crystal; space group; functional; remark; result
hcp Os; -; DFT-LDA; -; "unit cell volume 27.46 Å³; number of atoms in the cell 2"
Mn3CoAg3O8; P-1; PBE+U; -; "unit cell volume (15 atoms) 198.8 Å³; volume per atom 13.25 Å³"
GaAlP2; P21/m; HSE; -; unit cell volume (8 atoms) 166.4 Å³
CaSeO4; I41/amd; r²SCAN; -; unit cell volume (Z = 4) 329.5 Å³
Fe3Co2Pt4; C2/m; GGA-PBEsol; -; "unit cell volume 234.4 Å³; number of atoms in the cell 18"
Pd6Cu2Ga; Fmmm; r²SCAN; -; "unit cell volume 504.4 Å³; number of formula units Z 4"
PbRuO3; Pm-3m; r²SCAN; doubtful; "unit cell volume 62.23 Å³; number of atoms in the cell 5"
CaCl2-type RuO2; Pnnm; TM; -; unit cell volume (Z = 2) 63.42 Å³
CsRbKIrBr6; F-43m; AM05; -; "unit cell volume 1414 Å³; number of formula units Z 4"
Mg3Cu6AlGa2; C2/m; r²SCAN; -; "unit cell volume 333.2 Å³; number of formula units Z 2"
Bi2S3; P31c; GGA-PBEsol; -; "unit cell volume 495.0 Å³; number of atoms in the cell 20"
ZrNbC; R3m; GGA-PBEsol; -; "unit cell volume (hexagonal axes, 9 atoms) 136.7 Å³; volume per atom 15.18 Å³"
V5Ru; Cmmm; HISS+SOC; -; "unit cell volume 154.3 Å³; number of formula units Z 2; volume per atom 12.86 Å³"
Y5Ni2In4; Pbam; r²SCAN; -; "unit cell volume 513.7 Å³; number of atoms in the cell 22; volume per atom 23.35 Å³"
NbAu; Pmma; DFT-LDA; -; "unit cell volume 66.90 Å³; number of atoms in the cell 4"
La2O2Te; I4/mmm; r²SCAN; -; "unit cell volume (10 atoms) 224.6 Å³; volume per atom 22.46 Å³"
CdZn3S4; P-4m2; GGA-PBEsol; -; "unit cell volume 163.8 Å³; number of formula units Z 1; volume per atom 20.48 Å³"
SrAg4PbO4; C2; MACE-MPA-0 (machine-learned potential); -; "unit cell volume 379.6 Å³; number of atoms in the cell 20"
Ag4In3; I4/mmm; r²SCAN; -; unit cell volume (Z = 2) 280.6 Å³
LiPbSi; P63/mmc; r²SCAN; -; "unit cell volume 127.0 Å³; number of formula units Z 2"
InGa5SbAs5; P3m1; r²SCAN; -; unit cell volume (Z = 1) 296.3 Å³
HfSc2Ru2Ga; I4/mmm; GGA-PBEsol; -; "unit cell volume 402.5 Å³; number of atoms in the cell 24"
tetragonal WSi2; -; r²SCAN; -; "unit cell volume 80.40 Å³; number of atoms in the cell 6; volume per atom 13.40 Å³"
Pd6Cu7; I4/mmm; r²SCAN; -; unit cell volume (Z = 2) 340.9 Å³